Simulation summary

| formula | symmetry | functional | effective mass of electrons [mₑ] |
|---|---|---|---|
| ScSbS₂F₂ | No. 31 | rVV10 | 1.22 |
| PuP₂S₆ | No. 84 | r2SCAN+rVV10 | 21.00 |